Computed values

r²SCAN+D3(BJ) predicts that Ba₂SrRuO₆ [I4/m, No. 87] ((001) biaxial strain, ε = -0.5%) (remark: not the ground state) has a net moment of 0.20 μB/atom. hybrid DFT (HSE06) gives Na₃Y₂MnO₆ [C2/m, No. 12] a theoretical least direct gap of 2.55 eV.